DFT results

When Ca2 Na2 Si1 Te1 (space group R-3m) is calculated with r2SCAN+rVV10, the volume of the conventional unit cell (hexagonal axes) is 554.4 Å³ and the number of formula units Z is 3.

When Ga1 Ge1 Ru6 (space group P-6m2) is calculated with PET-OMAD-S (machine-learned potential), the volume of the conventional unit cell (8 atoms) is 107.9 Å³ and the volume per atom is 13.49 Å³.

When As2 Cu2 Li1 (space group C2/m) is calculated with r2SCAN meta-GGA, the volume of the conventional unit cell (Z = 2) is 164.0 Å³.

We ran DFT (PBEsol) on Al1 C2 Nb2 (space group Immm) and found that its volume of the conventional unit cell (Z = 2) is 122.1 Å³.

When F8 K2 Na1 Pu1 (space group I4/mmm) is calculated with r2SCAN meta-GGA, the volume of the conventional unit cell is 371.8 Å³ and the number of formula units Z is 2.

When RbYS2 (space group R-3m) is calculated with PET-OMAD-S (machine-learned potential), the volume of the conventional unit cell (hexagonal axes, Z = 3) is 316.7 Å³ and the volume per atom is 26.39 Å³.

When B1 Ni1 (space group P63/mmc) is calculated with r2SCAN meta-GGA, the volume of the conventional unit cell is 33.60 Å³, the number of atoms in the cell is 4 and the volume per atom is 8.400 Å³.

We ran DFT (PBE) on B1 Ga2 In1 N4 (space group Pm) and found that its volume of the conventional unit cell (8 atoms) is 88.16 Å³.

When Cd2 Mg2 Se3 Te1 (space group C2) is calculated with DFT (PBEsol), the volume of the conventional unit cell is 458.9 Å³, the number of formula units Z is 2 and the volume per atom is 28.68 Å³.

We ran DFT-LDA on body-centered cubic Au and found that its volume of the conventional unit cell (2 atoms) is 33.11 Å³ and its volume per atom is 16.55 Å³.

When Al4 Pd1 Zn1 (space group I41/amd) is calculated with r2SCAN meta-GGA, the volume of the conventional unit cell (24 atoms) is 411.6 Å³.

When C1 N1 Ta2 (space group P4/mmm) is calculated with r2SCAN meta-GGA, the volume of the conventional unit cell (Z = 1) is 43.40 Å³ and the volume per atom is 10.85 Å³.